Calculated properties

MACE-MPA-0 (machine-learned potential) run on CuNiZr4 [No. 97] finished: cell volume = 228.2 Å³, number of formula units Z = 2
mBEEF run on La3GaO [Pm-3m] finished: unit cell volume (Z = 1) = 124.0 Å³
PBE run on NbMoN2 [P-3m1] finished: unit cell volume (4 atoms) = 41.90 Å³
SevenNet-0 (machine-learned potential) run on Ca3Mg2Ge4 [C2/m] finished: cell volume V (Z = 2) = 426.8 Å³
revTPSS run on antifluorite dirubidium sulfide [No. 225] finished: unit cell volume = 476.6 Å³, number of formula units Z = 4
r²SCAN run on Cu3PS4 [Pmn21] finished: unit cell volume = 273.9 Å³, number of atoms in the cell = 16
r²SCAN run on Ba2S4V [No. 11] finished: cell volume V (Z = 2) = 389.9 Å³
r²SCAN+rVV10 run on AuBaBiIn [No. 63] finished: cell volume V (Z = 4) = 487.0 Å³
PBEsol run on CdMgSe2 [No. 122] finished: conventional cell volume (16 atoms) = 434.3 Å³
CHGNet 0.3.0 (machine-learned potential) run on Nd2NiO4 [No. 69] finished: unit cell volume = 369.5 Å³, number of atoms in the cell = 28
r²SCAN run on Co2Fe3Ni2Pt [No. 69] (remark: doubtful: it relaxed to a cell whose proportions differ from the given one's by over 8%) finished: unit cell volume = 380.9 Å³, number of atoms in the cell = 32, volume per atom = 11.90 Å³
HSE06 run on Ag2HgSe3SnTe [No. 1] finished: unit-cell volume = 238.3 Å³, number of atoms in the cell = 8